DFT results

According to HSE06, AgCuIn2Te4 (I-42m, #121) has a volume of the conventional unit cell (16 atoms) of 515.7 Å³.
At the MACE-MPA-0 (machine-learned potential) level, GaIn3N4 (Pmm2, #25) shows a volume of the conventional unit cell of 114.6 Å³, a number of atoms in the cell of 8 and a volume per atom of 14.33 Å³.
At the r²SCAN+D3(BJ) level, Zn2SCl2 (P-3m1, #164) shows a volume of the conventional unit cell (5 atoms) of 94.96 Å³.
According to MACE-MPA-0 (machine-learned potential), TaRu5 (Cmmm, #65) has a volume of the conventional unit cell of 176.5 Å³ and a number of atoms in the cell of 12.
According to r2SCAN, Sc2Cu2In (P4/mbm, #127) has a volume of the conventional unit cell of 179.0 Å³, a number of atoms in the cell of 10 and a volume per atom of 17.90 Å³.
According to r²SCAN+rVV10, K2CoS2 (Ibam, #72) has a volume of the conventional unit cell of 501.6 Å³ and a number of atoms in the cell of 20.
At the r2SCAN level, Y2Rh4Ga5 (Fmmm, #69) shows a volume of the conventional unit cell of 783.2 Å³ and a number of formula units Z of 4.
According to PBEsol, KI (Fm-3m) has a volume of the conventional unit cell of 345.0 Å³ and a number of formula units Z of 4.
At the HSE06 level, ScIn(PO4)2 (I-4m2) shows a volume of the conventional unit cell (24 atoms) of 258.2 Å³.
According to HSE06, Au2CdSiTe4 (I-42m, #121) has a volume of the conventional unit cell (Z = 2) of 491.9 Å³.
According to r²SCAN+rVV10, TlCu3Se2 (C2/m) has a volume of the conventional unit cell of 459.8 Å³ and a number of atoms in the cell of 24.
According to PBEsol, InGaAl3Sb5 (Cm, #8) has a volume of the conventional unit cell of 603.2 Å³ and a number of formula units Z of 2.
At the PBEsol level, Hf3SnO8 (Fmm2, #42) (remark: doubtful: the cell's symmetry or starting geometry may have kept it from a lower structure) shows a volume of the conventional unit cell (Z = 4) of 527.8 Å³.
According to r²SCAN+rVV10, TlInCl2 (Fm-3m, #225) has a volume of the conventional unit cell (Z = 4) of 433.3 Å³ and a volume per atom of 27.08 Å³.
According to r2SCAN, NaAlSeCl2 (Ima2, #46) has a volume of the conventional unit cell of 530.6 Å³, a number of atoms in the cell of 20 and a volume per atom of 26.53 Å³.
According to r2SCAN, α-Ce2S3 has a volume of the conventional unit cell of 486.2 Å³ and a number of atoms in the cell of 20.
At the r2SCAN level, Sc4C2SSe (P-6m2, #187) shows a volume of the conventional unit cell of 126.8 Å³ and a number of formula units Z of 1.
According to HSE06, Mn4BC (P4/mbm, #127) has a volume of the conventional unit cell (Z = 4) of 197.3 Å³.
According to r2SCAN, WNiSi (Imma) has a volume of the conventional unit cell (Z = 4) of 145.6 Å³.
According to r2SCAN, Ba2PrNbO6 (R-3) has a volume of the conventional unit cell (hexagonal axes) of 482.1 Å³ and a number of atoms in the cell of 30.
According to optB86b-vdW, TiAl8 (I4/mmm, #139) has a volume of the conventional unit cell of 292.9 Å³, a number of atoms in the cell of 18 and a volume per atom of 16.27 Å³.
According to r²SCAN+rVV10, Cd(IO3)2 (P21/c, #14) has a volume of the conventional unit cell (Z = 2) of 260.3 Å³.
At the rev-vdW-DF2 level, SrSc2O4 (C2/m) shows a volume of the conventional unit cell of 396.2 Å³ and a number of formula units Z of 4.
At the PBEsol level, anti-CdCl2-type Cs2O (R-3m) shows a volume of the conventional unit cell (hexagonal axes) of 304.3 Å³, a number of formula units Z of 3 and a volume per atom of 33.81 Å³.
At the r2SCAN level, Co5Ga4Ge3 (R-3m, #166) shows a volume of the conventional unit cell (hexagonal axes) of 466.2 Å³ and a number of atoms in the cell of 36.
At the PBE level, Ba2HgBi2 (Ibam, #72) shows a volume of the conventional unit cell of 818.8 Å³, a number of formula units Z of 4 and a volume per atom of 40.94 Å³.
According to HSE06, CoNi5 (P-62m, #189) (remark: doubtful) has a volume of the conventional unit cell of 66.62 Å³ and a number of formula units Z of 1.
According to r2SCAN, InGaAl2B2Sb6 (Cm, #8) has a volume of the conventional unit cell of 635.6 Å³, a number of formula units Z of 2 and a volume per atom of 26.48 Å³.
At the PBEsol level, Be4SO3 (Cm, #8) shows a volume of the conventional unit cell (Z = 2) of 137.8 Å³ and a volume per atom of 8.614 Å³.
At the HSE06+D3 level, NaSb (P21/c, #14) shows a volume of the conventional unit cell (16 atoms) of 430.2 Å³ and a volume per atom of 26.89 Å³.
At the r²SCAN+D3(BJ) level, Mg2TeCl2 (P-3m1, #164) shows a volume of the conventional unit cell (Z = 1) of 119.1 Å³.
According to MACE-MPA-0 (machine-learned potential), Mg2ZnO3 (C2/m) has a volume of the conventional unit cell (Z = 4) of 235.1 Å³.